DFT results

BiSc6P2S3 (C2/m) / DFT (r2SCAN) / unit cell volume: 471.1 Å³ / number of atoms in the cell: 24
WNbO5 (Amm2) / CHGNet 0.3.0 (machine-learned potential) / unit cell volume: 200.2 Å³ / number of atoms in the cell: 14
NiCo2Si6 (P-3m1) / MACE-MPA-0 (machine-learned potential) / unit cell volume: 117.7 Å³ / number of atoms in the cell: 9
In2CuAgS2Te2 (C2) / DFT (PBEsol) / unit cell volume (16 atoms): 422.9 Å³